First-principles data

We ran DFT-PBE on EuTl3 (Pm-3m) and found that its volume of the unit cell is 118.1 Å³, its number of atoms in the cell is 4 and its volume per atom is 29.53 Å³.